Calculated properties

crystal  space group  theory  result
Ta2Te (tantalum telluride)  P4/nmm  r²SCAN  phonon-limited electrical resistivity at room temperature in the lowest-resistivity direction 182.55 uOhm cm
YSnSi (yttrium tin silicide)  Cmcm  GGA-PBEsol  phonon-limited electrical resistivity at room temperature in the lowest-resistivity direction 9.95 uOhm cm; ratio of the largest to the smallest principal resistivity 3.45; phonon-limited electrical resistivity at 77 K from the Ziman formula 2.52 uOhm cm; relative temperature coefficient of the electron-phonon resistivity, d(ln ρ)/dT, at room temperature 0.36 % per K; Drude scattering time τ at room temperature 11.4 fs; plasma frequency (PBEsol) 5.27 eV
Sc-Mg-Cd compound ScMgCd2  Fm-3m  GGA-PBEsol  phonon-limited electrical resistivity at room temperature in the lowest-resistivity direction 10.11 uOhm cm; ratio of the largest to the smallest principal resistivity 1.00; phonon-limited electrical resistivity at 77 K from the Ziman formula 1.82 uOhm cm; relative temperature coefficient of the electron-phonon resistivity, d(ln ρ)/dT, at room temperature 0.355 % per K; Drude scattering time τ at room temperature 18.4 fs; plasma frequency (PBEsol) 5.13 eV
ordered PtCd0.5Zn0.5  P4/mmm  GGA-PBEsol  phonon-limited electrical resistivity at room temperature in the lowest-resistivity direction 2.58 uOhm cm; ratio of the largest to the smallest principal resistivity 1.46; phonon-limited electrical resistivity at 77 K from the Ziman formula 0.64 uOhm cm; relative temperature coefficient of the electron-phonon resistivity, d(ln ρ)/dT, at room temperature 0.35 % per K; Drude scattering time τ at room temperature 30.1 fs; plasma frequency (PBEsol) 7.05 eV
Pd3Hg2S2  R-3m  GGA-PBEsol  phonon-limited electrical resistivity at room temperature in the lowest-resistivity direction 20.07 uOhm cm; ratio of the largest to the smallest principal resistivity 1.94
titanium arsenide  P63/mmc  GGA-PBEsol  phonon-limited electrical resistivity at room temperature in the lowest-resistivity direction 30.50 uOhm cm; ratio of the largest to the smallest principal resistivity 1.18; phonon-limited electrical resistivity at 77 K from the Ziman formula 3.48 uOhm cm; relative temperature coefficient of the electron-phonon resistivity, d(ln ρ)/dT, at room temperature 0.39 % per K; Drude scattering time τ at room temperature 23.4 fs; plasma frequency (PBEsol) 2.55 eV
Ta-Re-Tc compound Ta2ReTc  Fm-3m  GGA-PBEsol  phonon-limited electrical resistivity at room temperature in the lowest-resistivity direction 3.94 uOhm cm; ratio of the largest to the smallest principal resistivity 1.00; phonon-limited electrical resistivity at 77 K from the Ziman formula 0.51 uOhm cm; relative temperature coefficient of the electron-phonon resistivity, d(ln ρ)/dT, at room temperature 0.37 % per K; Drude scattering time τ at room temperature 43.5 fs; plasma frequency (PBEsol) 5.34 eV
K-Ca-Cu compound KCa2Cu2  P-6m2  GGA-PBEsol  phonon-limited electrical resistivity at room temperature in the lowest-resistivity direction 6.28 uOhm cm; ratio of the largest to the smallest principal resistivity 1.38; phonon-limited electrical resistivity at 77 K from the Ziman formula 1.29 uOhm cm; relative temperature coefficient of the electron-phonon resistivity, d(ln ρ)/dT, at room temperature 0.35 % per K; Drude scattering time τ at room temperature 38.3 fs; plasma frequency (PBEsol) 4.30 eV
Ir-Be-Ga compound Ir2BeGa  Fm-3m  GGA-PBEsol  phonon-limited electrical resistivity at room temperature in the lowest-resistivity direction 2.68 uOhm cm; ratio of the largest to the smallest principal resistivity 1.00; phonon-limited electrical resistivity at 77 K from the Ziman formula 0.38 uOhm cm; relative temperature coefficient of the electron-phonon resistivity, d(ln ρ)/dT, at room temperature 0.38 % per K; Drude scattering time τ at room temperature 33.0 fs; plasma frequency (PBEsol) 7.43 eV
BaPd2Bi2  P21/m  r²SCAN  phonon-limited electrical resistivity at room temperature in the lowest-resistivity direction 28.98 uOhm cm
ThTe  Pm-3m  GGA-PBEsol  phonon-limited electrical resistivity at room temperature in the lowest-resistivity direction 6.70 uOhm cm; ratio of the largest to the smallest principal resistivity 1.00; phonon-limited electrical resistivity at 77 K from the Ziman formula 1.28 uOhm cm; relative temperature coefficient of the electron-phonon resistivity, d(ln ρ)/dT, at room temperature 0.35 % per K; Drude scattering time τ at room temperature 39.0 fs; plasma frequency (PBEsol) 4.32 eV
La-Yb-In compound LaYbIn4  P-6m2  GGA-PBEsol  phonon-limited electrical resistivity at room temperature in the lowest-resistivity direction 39.24 uOhm cm; ratio of the largest to the smallest principal resistivity 3.20; phonon-limited electrical resistivity at 77 K from the Ziman formula 11.69 uOhm cm; relative temperature coefficient of the electron-phonon resistivity, d(ln ρ)/dT, at room temperature 0.34 % per K; Drude scattering time τ at room temperature 9.2 fs; plasma frequency (PBEsol) 3.23 eV
Na-Ga compound NaGa4  I4/mmm  r²SCAN  phonon-limited electrical resistivity at room temperature in the lowest-resistivity direction 10.38 uOhm cm; ratio of the largest to the smallest principal resistivity 4.77; phonon-limited resistivity at 77 K from the Ziman formula (r2SCAN) 2.68 uOhm cm; temperature coefficient of resistivity (TCR) due to electron-phonon scattering at room temperature, calculated with r2SCAN 0.35 % per K; Drude momentum relaxation time at room temperature calculated with r²SCAN 11.0 fs; plasma energy ħω_p (r2SCAN) 5.61 eV
epsilon-zirconium dihydride  I4/mmm  GGA-PBEsol  phonon-limited electrical resistivity at room temperature in the lowest-resistivity direction 12.82 uOhm cm; ratio of the largest to the smallest principal resistivity 1.06; square-wire resistivity ρ (w = 8 nm, T = 300 K) 33.1 uOhm cm
Ni3CdInS2 (nickel cadmium indium sulfide)  R-3m  GGA-PBEsol  phonon-limited electrical resistivity at room temperature in the lowest-resistivity direction 19.24 uOhm cm; ratio of the largest to the smallest principal resistivity 1.57; phonon-limited electrical resistivity at 77 K from the Ziman formula 3.41 uOhm cm; relative temperature coefficient of the electron-phonon resistivity, d(ln ρ)/dT, at room temperature 0.37 % per K; Drude scattering time τ at room temperature 18.9 fs; plasma frequency (PBEsol) 3.44 eV
Sr-Hg-Sn compound SrHgSn  P63mc  GGA-PBEsol  phonon-limited electrical resistivity at room temperature in the lowest-resistivity direction 56.52 uOhm cm; ratio of the largest to the smallest principal resistivity 1.83; phonon-limited electrical resistivity at 77 K from the Ziman formula 14.51 uOhm cm; relative temperature coefficient of the electron-phonon resistivity, d(ln ρ)/dT, at room temperature 0.342 % per K; Drude scattering time τ at room temperature 26.8 fs; plasma frequency (PBEsol) 1.66 eV
Pd5AgP  P4/mmm  GGA-PBEsol  phonon-limited electrical resistivity at room temperature in the lowest-resistivity direction 8.65 uOhm cm; ratio of the largest to the smallest principal resistivity 1.32; phonon-limited electrical resistivity at 77 K from the Ziman formula 1.55 uOhm cm; relative temperature coefficient of the electron-phonon resistivity, d(ln ρ)/dT, at room temperature 0.36 % per K; Drude scattering time τ at room temperature 20.6 fs; plasma frequency (PBEsol) 5.02 eV
ScHfC2 (scandium hafnium carbide)  R-3m  GGA-PBEsol  phonon-limited electrical resistivity at room temperature in the lowest-resistivity direction 7.64 uOhm cm; ratio of the largest to the smallest principal resistivity 1.05; phonon-limited electrical resistivity at 77 K from the Ziman formula 0.34 uOhm cm; relative temperature coefficient of the electron-phonon resistivity, d(ln ρ)/dT, at room temperature 0.52 % per K; Drude scattering time τ at room temperature 17.0 fs; plasma frequency (PBEsol) 6.10 eV
L12 ZrAl3  Pm-3m  GGA-PBEsol  phonon-limited electrical resistivity at room temperature in the lowest-resistivity direction 9.25 uOhm cm; ratio of the largest to the smallest principal resistivity 1.00; phonon-limited electrical resistivity at 77 K from the Ziman formula 0.97 uOhm cm; relative temperature coefficient of the electron-phonon resistivity, d(ln ρ)/dT, at room temperature 0.39 % per K; Drude scattering time τ at room temperature 11.7 fs; plasma frequency (PBEsol) 6.72 eV
CeNi4Ga  Cmmm  GGA-PBEsol  phonon-limited electrical resistivity at room temperature in the lowest-resistivity direction 23.46 uOhm cm; ratio of the largest to the smallest principal resistivity 1.70; phonon-limited electrical resistivity at 77 K from the Ziman formula 4.74 uOhm cm; relative temperature coefficient of the electron-phonon resistivity, d(ln ρ)/dT, at room temperature 0.36 % per K; Drude scattering time τ at room temperature 17.1 fs; plasma frequency (PBEsol) 3.14 eV
ordered PdCd0.5Zn0.5  I4/mmm  r²SCAN  phonon-limited electrical resistivity at room temperature in the lowest-resistivity direction 2.54 uOhm cm; ratio of the largest to the smallest principal resistivity 1.92; phonon-limited resistivity at 77 K from the Ziman formula (r2SCAN) 0.71 uOhm cm; temperature coefficient of resistivity (TCR) due to electron-phonon scattering at room temperature, calculated with r2SCAN 0.35 % per K; Drude momentum relaxation time at room temperature calculated with r²SCAN 24.8 fs; plasma energy ħω_p (r2SCAN) 7.27 eV
Zr-Cd compound Zr2Cd  I4/mmm  GGA-PBEsol  phonon-limited electrical resistivity at room temperature in the lowest-resistivity direction 27.44 uOhm cm; ratio of the largest to the smallest principal resistivity 1.10; phonon-limited electrical resistivity at 77 K from the Ziman formula 4.95 uOhm cm; relative temperature coefficient of the electron-phonon resistivity, d(ln ρ)/dT, at room temperature 0.354 % per K; Drude scattering time τ at room temperature 9.4 fs; plasma frequency (PBEsol) 4.29 eV
MgRh2Al  Fm-3m  GGA-PBEsol  phonon-limited electrical resistivity at room temperature in the lowest-resistivity direction 2.90 uOhm cm; ratio of the largest to the smallest principal resistivity 1.00; square-wire resistivity ρ (w = 8 nm, T = 300 K) 15.8 uOhm cm
Sr-Pd-Ag compound Sr2PdAg3  Cm  GGA-PBEsol  phonon-limited electrical resistivity at room temperature in the lowest-resistivity direction 10.27 uOhm cm; ratio of the largest to the smallest principal resistivity 1.41; phonon-limited electrical resistivity at 77 K from the Ziman formula 2.47 uOhm cm; relative temperature coefficient of the electron-phonon resistivity, d(ln ρ)/dT, at room temperature 0.34 % per K; Drude scattering time τ at room temperature 23.0 fs; plasma frequency (PBEsol) 4.24 eV
strontium subnitride  P-3m1  GGA-PBEsol  phonon-limited electrical resistivity at room temperature in the lowest-resistivity direction 5.88 uOhm cm; ratio of the largest to the smallest principal resistivity 10.57; phonon-limited electrical resistivity at 77 K from the Ziman formula 1.10 uOhm cm; relative temperature coefficient of the electron-phonon resistivity, d(ln ρ)/dT, at room temperature 0.39 % per K; Drude scattering time τ at room temperature 87.2 fs; plasma frequency (PBEsol) 2.58 eV
Cs-Au-Ga compound CsAu2Ga  R-3m  GGA-PBEsol  phonon-limited electrical resistivity at room temperature in the lowest-resistivity direction 35.16 uOhm cm; ratio of the largest to the smallest principal resistivity 26.19; phonon-limited electrical resistivity at 77 K from the Ziman formula 12.46 uOhm cm; relative temperature coefficient of the electron-phonon resistivity, d(ln ρ)/dT, at room temperature 0.34 % per K; Drude scattering time τ at room temperature 3.5 fs; plasma frequency (PBEsol) 5.20 eV
Li-Cu-Sn compound Li2CuSn2  I41/amd  GGA-PBEsol  phonon-limited electrical resistivity at room temperature in the lowest-resistivity direction 10.75 uOhm cm; ratio of the largest to the smallest principal resistivity 1.18; phonon-limited electrical resistivity at 77 K from the Ziman formula 1.77 uOhm cm; relative temperature coefficient of the electron-phonon resistivity, d(ln ρ)/dT, at room temperature 0.369 % per K; Drude scattering time τ at room temperature 15.8 fs; plasma frequency (PBEsol) 5.22 eV
CaNi3Zn2  P6/mmm  r²SCAN  phonon-limited electrical resistivity at room temperature in the lowest-resistivity direction 5.12 uOhm cm; ratio of the largest to the smallest principal resistivity 4.97; phonon-limited resistivity at 77 K from the Ziman formula (r2SCAN) 1.78 uOhm cm; temperature coefficient of resistivity (TCR) due to electron-phonon scattering at room temperature, calculated with r2SCAN 0.359 % per K; Drude momentum relaxation time at room temperature calculated with r²SCAN 19.0 fs; plasma energy ħω_p (r2SCAN) 4.85 eV
half-Heusler MgNiSb  -  GGA-PBEsol  phonon-limited electrical resistivity at room temperature in the lowest-resistivity direction 8.08 uOhm cm; ratio of the largest to the smallest principal resistivity 1.00; phonon-limited electrical resistivity at 77 K from the Ziman formula 1.18 uOhm cm; relative temperature coefficient of the electron-phonon resistivity, d(ln ρ)/dT, at room temperature 0.37 % per K; Drude scattering time τ at room temperature 17.3 fs; plasma frequency (PBEsol) 5.92 eV
NaPtH2 (sodium platinum hydride)  P4/mmm  GGA-PBEsol  phonon-limited electrical resistivity at room temperature in the lowest-resistivity direction 2.59 uOhm cm; ratio of the largest to the smallest principal resistivity 6.53; phonon-limited electrical resistivity at 77 K from the Ziman formula 0.53 uOhm cm; relative temperature coefficient of the electron-phonon resistivity, d(ln ρ)/dT, at room temperature 0.51 % per K; Drude scattering time τ at room temperature 29.3 fs; plasma frequency (PBEsol) 6.80 eV
Lu-Mg-Ni-In compound LuMgNiIn4  P4/mmm  r²SCAN  phonon-limited electrical resistivity at room temperature in the lowest-resistivity direction 9.37 uOhm cm; ratio of the largest to the smallest principal resistivity 2.17; phonon-limited resistivity at 77 K from the Ziman formula (r2SCAN) 2.14 uOhm cm; temperature coefficient of resistivity (TCR) due to electron-phonon scattering at room temperature, calculated with r2SCAN 0.35 % per K; Drude momentum relaxation time at room temperature calculated with r²SCAN 15.7 fs; plasma energy ħω_p (r2SCAN) 5.23 eV
W3SiP2  P-62m  r²SCAN  phonon-limited electrical resistivity at room temperature in the lowest-resistivity direction 11.36 uOhm cm; ratio of the largest to the smallest principal resistivity 2.28; phonon-limited resistivity at 77 K from the Ziman formula (r2SCAN) 2.52 uOhm cm; temperature coefficient of resistivity (TCR) due to electron-phonon scattering at room temperature, calculated with r2SCAN 0.38 % per K; Drude momentum relaxation time at room temperature calculated with r²SCAN 11.4 fs; plasma energy ħω_p (r2SCAN) 4.86 eV